Simulation summary

Rh₄Cu₂B₃ in Amm2 by r2SCAN meta-GGA -> real dielectric function ε1(633 nm) 0.16, ε″(633 nm) 20
In₂HfF₆ in P-3m1 by HSE06 hybrid DFT -> calculated E_gap 1.40 eV
zinc-blende GaN, point defect Hᵢ, at the chemical potential limit most favorable to the defect by r²SCAN with HSE06 band edges -> defect formation energy of the +1 charge state for EF at the valence band edge 0.29 eV, defect formation energy of the -1 charge state for EF at the valence band edge 5.59 eV
Ti4C2SbP in P-6m2 by r2SCAN meta-GGA -> C11 266 GPa, C12 128 GPa, C13 99.4 GPa, C33 313 GPa, C44 122 GPa
Ba₂Cd₂O₂SeS in P3m1 by r²SCAN+rVV10 shifted to the HSE06 gap -> calculated absorption onset relative to the band gap 0.05 eV, lowest photon energy with direct absorption coefficient α_dir ≥ 10 μm⁻¹ 3.33 eV, coefficient of direct absorption for 589 nm light 0.00 per μm, ideal solar cell efficiency for a 0.5 μm thick absorber with direct absorption only 8.9 %
FeTe in Cmme by r²SCAN+rVV10 -> NN Fe–Te separation 2.61 angstrom
P-3m1 La₂O₃ (0001) covered by I-42m Ag₂BaGeS₄ (100) by r²SCAN+rVV10 -> work of separation per unit area 0.67 J m-2, shortest interatomic distance across the interface 2.28 angstrom, interface dipole potential step ΔV 0.90 eV
KAlTe₂ in C2 by r2SCAN meta-GGA (remark: doubtful) -> direction-averaged hole mass mh (harmonic mean) 1.771 m₀
AgCrO₂ in P2/c, evaluated at temperature T = 600 K by r²SCAN+U -> phonon thermal conductivity along the a axis 18 W/(m·K), lattice thermal conductivity along the b axis 18 W/(m·K), κ_lat (c axis) 18 W/(m·K)
Lu₂O₂Se in P6₃/mmc by HSE06 hybrid DFT -> calculated Eg^dir 3.03 eV, calculated band gap including spin-orbit coupling 2.86 eV
Pt₅AgAs in P4/mmm by r2SCAN meta-GGA -> interband part of Im ε(ω) at a photon energy of 3 eV 13, interband part of Im ε(ω) at a photon energy of 5 eV 6.3
C4H8Br2CdN8 in P21/c by r²SCAN+rVV10 -> calculated Eg^dir 4.03 eV